According to DFT (PBEsol), Na2InAsIBr5 in P1 has a formation energy of -0.99 eV per atom. At the DFT (r2SCAN) level, Sr4GaGe3 in Pmm2 shows a mean interband ε2 from 800 to 2500 nm of 7.9. At the r²SCAN+SOC level, hole-type charge carriers in RuAsTe in P2_1/c (remark: The undoped crystal's own electrons and holes change the coefficient by 10 μV/K or more up to 10¹⁹ per cm³ at 900 K, and the second set's often at heavier doping and lower temperature too. Those values hang on the gap, and on giving electrons and holes the same relaxation time. r2SCAN usually makes a gap too narrow. HSE06 gives these bands a gap of 1.60 eV) shows a highest power factor over relaxation time (300 K) of 25 ×10¹⁰ W/(m K² s), a highest power factor over relaxation time (600 K) of 45 ×10¹⁰ W/(m K² s) and a highest power factor over relaxation time (900 K) of 49 ×10¹⁰ W/(m K² s). At the PET-OMat-S (machine-learned potential) level, MgInAlSe4 in I-4 shows a lowest optical phonon at the zone centre (negative if imaginary) of 68.43 cm⁻¹, a mean lattice thermal conductivity at 300 K of 5.314 W/(m K), a lattice thermal conductivity across the c axis at 300 K of 4.633 W/(m K), a lattice thermal conductivity along the c axis at 300 K of 6.676 W/(m K) and a mean lattice thermal conductivity at 300 K with a single isotope of each element of 5.417 W/(m K). At the DFT (r2SCAN) level, Na3As-type Na3P (remark: without LO-TO splitting) shows a highest zone-center phonon frequency of 241 cm⁻¹. According to DFT (r2SCAN), AgZn2F6 in C2/m has a hole mass (at 17° from [10−1]) of 1.5 m_e and a hole mass (along b) of 1.7 m_e. According to r²SCAN+rVV10, Ge2SiAs3 in C2/m has a bulk over shear modulus of 1.40, a longitudinal sound speed of 3.72 km/s, a transverse sound speed of 2.25 km/s, a mean sound speed of 2.49 km/s, a Debye temperature of 259 K and a minimum lattice thermal conductivity of 0.56 W/(m K). According to DFT (r2SCAN), NiAlGe in F-43m (uniaxial strain ∥ [110]: +2.4%) has a lowest optical phonon at the zone centre (negative if imaginary) of 198.0 cm⁻¹.